* TaSn2 (space group Fddd), (010) surface, ending in half a plane of Ta2Sn2 over Sn: DFT (r2SCAN) surface energy 1.22 J/m2
* lithium arsenide (0001) surface (space group No. 194), 15.6 Å thin film: DFT (PBEsol) surface energy 0.48 J/m2